DFT-LDA gives CrV3 (P4/nmm) a unit cell volume of 96.67 Å³ and a number of atoms in the cell of 8.

DFT (PBEsol) predicts that Ca3SiO (Pnma) has a cell volume V (Z = 4) of 407.2 Å³.

r2SCAN meta-GGA predicts that Zn5Ga8Al (I-4) has a unit-cell volume of 483.6 Å³ and a number of formula units Z of 2.

PET-OMat-S (machine-learned potential) predicts that MnCuZn6 (P4/mmm) has a volume of the conventional unit cell (8 atoms) of 111.4 Å³.